Simulation summary

sodium lithium thallium chloride (Na₂LiTlCl₆) in No. 225 | r²SCAN | calculated band gap 2.2 eV